Simulation summary

Within r²SCAN, SnSi3Ge6 in Cm is found to have a frequency of the lowest Γ-point optical mode (negative values denote imaginary frequencies) of 70.15 cm⁻¹.